Simulation summary

At the DFT (PBEsol) level, BaNiO3 (space group P63mc) shows a volume of the unit cell of 129.5 Å³, a number of formula units Z of 2 and a volume per atom of 12.95 Å³. At the LC-ωPBE level, SrS2 (space group Immm) shows a unit cell volume of 158.8 Å³ and a number of atoms in the cell of 6. According to DFT (r2SCAN), Hf8C3N3S2 (space group No. 164) has a volume of the unit cell of 212.6 Å³, a number of formula units Z of 1 and a volume per atom of 13.29 Å³. At the DFT (PBE) level, Ta (space group No. 229) shows a conventional cell volume (2 atoms) of 36.63 Å³ and a volume per atom of 18.31 Å³. At the PET-OMAD-S (machine-learned potential) level, GaIn5P6 (space group No. 157) shows a unit cell volume (12 atoms) of 293.5 Å³. At the DFT (r2SCAN) level, Nb2CrTe4 (space group No. 12) shows a conventional cell volume of 342.4 Å³ and a number of formula units Z of 2. At the DFT (r2SCAN) level, Hg3MgS2Te2 (space group No. 6) shows a volume of the unit cell (8 atoms) of 239.1 Å³. At the DFT (PBEsol) level, Ir3Rb2CsTe6 (space group No. 8) shows a cell volume (24 atoms) of 700.0 Å³. According to PET-MAD-S 1.6+D3(BJ) (machine-learned potential), CdPbBr2I2 (space group No. 12) has a cell volume (12 atoms) of 428.0 Å³ and a volume per atom of 35.67 Å³. According to r²SCAN+SOC, VTa3Ti2C4 (space group No. 5) has a cell volume of 246.6 Å³ and a number of atoms in the cell of 20. According to MACE-MPA-0 (machine-learned potential), LaYInGa (space group F-43m) has a cell volume (Z = 4) of 433.0 Å³. According to PET-MAD-S 1.6+D3(BJ) (machine-learned potential), ZrSr2O4 (space group No. 55) has a unit cell volume of 207.7 Å³, a number of atoms in the cell of 14 and a volume per atom of 14.84 Å³. At the OFR2 level, ZnCuRhHf (space group No. 119) shows a unit cell volume (Z = 2) of 116.7 Å³. According to DFT (r2SCAN), Lu2CaCF4 (space group No. 166) has a cell volume (hexagonal axes, Z = 3) of 324.2 Å³. According to r²SCAN+U+rVV10, MoVRbCl6 (space group No. 188) has a unit-cell volume of 516.8 Å³, a number of atoms in the cell of 18 and a volume per atom of 28.71 Å³. According to SCAN+rVV10, CaSnSe2 (space group P4/mmm) has a unit cell volume of 105.8 Å³ and a number of formula units Z of 1.